Simulation summary

[DFT-r2SCAN] Co1.5Ni0.5B [#140], statistically disordered mixed crystal: average sphere-integrated spin moment magnitude per Co atom = 1.42 Bohr magnetons, average sphere-integrated spin moment magnitude per Ni atom = 0.31 Bohr magnetons, average sphere-integrated spin moment magnitude per B atom = 0.06 Bohr magnetons